When CsAu5S4 (P2/m) is calculated with HSEsol, the unit-cell volume (Z = 1) is 266.2 Å³.